Computed values

Q: What does PET-OMAD-S (machine-learned potential) give for orthorhombic CuK2Sb (space group No. 63)?
A: The cell volume V is 501.4 Å³ and the number of formula units Z is 4.

Q: What does r2SCAN+rVV10 give for cubic V2CuTe4 (space group No. 227)?
A: The cell volume V is 1397 Å³ and the number of atoms in the cell is 56.

Task: estimate the r2SCAN result for cubic AlGa7P8 (space group No. 216).
Answer: cell volume V 1297 Å³ and number of atoms in the cell 64

Task: estimate the HSE06 result for orthorhombic InAlZr4 (space group No. 38).
Answer: cell volume V 256.8 Å³ and number of formula units Z 2

Q: What does PBEsol give for tetragonal Hf3Si (space group No. 82)?
A: The cell volume V (32 atoms) is 618.5 Å³ and the volume per atom is 19.33 Å³.

Task: estimate the r2SCAN result for monoclinic Zr6ZnN3 (space group No. 11).
Answer: cell volume V (Z = 2) 319.6 Å³

Task: estimate the r2SCAN result for tetragonal In3Ta (space group No. 139).
Answer: cell volume V (Z = 2) 165.4 Å³

Q: What does PBEsol give for hexagonal PdLi3H4 (space group No. 187)?
A: The cell volume V (8 atoms) is 66.48 Å³.